Computed values

We ran r2SCAN on V$_{4}$SiTe$_{4}$S$_{4}$ (F$\bar{4}$3m) and found that its electron density-of-states effective mass is 1.3 m0, its effective density of states in the conduction band at 300 K is 3.6e+19 per cm³, its E(next same-spin CB) − E(lowest CB) is 0.16 eV, its valence-band hole effective mass is 3.3 m0, its m$_{h}$* (DOS) is 3.7 m0 and its N$_{v}$ at 300 K is 1.8e+20 per cm³.

When ScGaO$_{3}$ (R$\bar{3}$c) is calculated with r2SCAN (remark: without LO-TO splitting), the ω$_{max}$(Γ) is 714 1/cm.